First-principles data

Within r2SCAN, a self-trapped hole in SiO2 (space group Cc) is found to have a trapping energy of 0.68 eV, a level above valence band of 2.04 eV and a distortion energy of 1.36 eV.
Within r2SCAN, a self-trapped hole in Ca5Al2P6 (space group Pbam) (remark: no self-trapped carrier was found) is found to have a trapping energy of 0.00 eV.
A self-trapped hole in Lu2Ge2O7 (space group P-1) was studied in r2SCAN, where its trapping energy equals 0.93 eV, its level above valence band equals 2.26 eV, its distortion energy equals 1.33 eV and its hopping barrier equals 0.47 eV.
A self-trapped electron in δ′-SrSiO3 (space group P21/c) was studied in r2SCAN, where its trapping energy equals 0.17 eV, its level below conduction band equals 2.83 eV and its distortion energy equals 2.66 eV.
Within r²SCAN+rVV10, a self-trapped electron polaron in Cd3SeS2 (space group Fdd2, #43) (remark: no self-trapped carrier was found) is found to have a trapping energy of 0.00 eV.
Within r2SCAN, a self-trapped electron polaron in 6H-Ba4Ta2O9 (space group P63/m, #176) is found to have a trapping energy of 0.61 eV, a level below conduction band of 1.82 eV and a distortion energy of 1.21 eV.
Within r²SCAN+rVV10, a self-trapped electron polaron in Cu2MgSiTe3S (space group Cm, #8) (remark: no self-trapped carrier was found) is found to have a trapping energy of 0.00 eV.
Within r2SCAN, hole self-trapping in Ba2LaBiO6 (space group C2/m, #12) is found to have a trapping energy of 0.56 eV, a level above valence band of 1.76 eV and a distortion energy of 1.20 eV.
Within r2SCAN, hole self-trapping in K3ErSi3O8(OH)2 (space group Pnma, #62) is found to have a trapping energy of 1.16 eV, a level above valence band of 3.04 eV and a distortion energy of 1.88 eV.
Within r²SCAN+rVV10, hole self-trapping in Sc2TeS2 (space group Immm, #71) (remark: no self-trapped carrier was found) is found to have a trapping energy of 0.00 eV.
Within r2SCAN, hole self-trapping in RbOH·H2O (space group Cmc21, #36) is found to have a trapping energy of 1.61 eV, a level above valence band of 3.87 eV and a distortion energy of 2.26 eV.
Hole self-trapping in CaZn3O4 (space group Cm, #8) was studied in r2SCAN, where its trapping energy equals 0.20 eV, its level above valence band equals 0.97 eV and its distortion energy equals 0.77 eV.
Hole self-trapping in AgHg2GaS4 (space group I-42m, #121) was studied in r2SCAN (remark: no self-trapped carrier was found), where its trapping energy equals 0.00 eV.
A self-trapped hole in Cu3P4S3Br3 (space group Pnma) was studied in r2SCAN (remark: no self-trapped carrier was found), where its trapping energy equals 0.00 eV.
Within r2SCAN, a self-trapped electron polaron in LaSb5O12 (space group R-3m, #166) is found to have a trapping energy of 0.45 eV, a level below conduction band of 1.56 eV, a distortion energy of 1.11 eV and a hopping barrier of 0.18 eV.
Within r²SCAN+rVV10, a self-trapped electron polaron in BaPdTe (space group I41md, #109) (remark: no self-trapped carrier was found) is found to have a trapping energy of 0.00 eV.